Calculated properties

r²SCAN + SOC run on tetragonal Ca4PS2Cl [I4/mmm] finished: valence spin splitting = 0.00 meV, valence spin splitting coefficient α = 0.00 eV Å, conduction spin splitting = 0.00 meV, conduction spin splitting coefficient α = 0.00 eV Å